DFT results

Calculations on the neutral oxygen vacancy in CrVO4-type InPO4 (Cmcm) with HSE06 yield a change in total cell magnetization due to one vacancy of 0.00 Bohr magnetons.
Calculations on a neutral Ag vacancy in Cs6Ag3BiTa2Te12 (C2/c) with r²SCAN+rVV10 yield a change in total cell magnetization due to one vacancy of 0.00 Bohr magnetons.
With r²SCAN, we obtain for the neutral carbon vacancy in VMoC (P3m1) a change in total cell magnetization due to one vacancy of 0.00 Bohr magnetons.
Calculations on a neutral Cl vacancy in Cs2ZrCl6 (Fm-3m) with r²SCAN+rVV10 yield a change in total cell magnetization due to one vacancy of 0.97 Bohr magnetons.